First-principles data

At the r2SCAN level, 820 °C-grown Ge_(1−x)Si_x:Ga (x = 50%, Ga concentration 10^19.8 cm⁻³) shows a log₁₀(p/cm⁻³) of 19.80 and a thermodynamic supersaturation of -0.399 eV.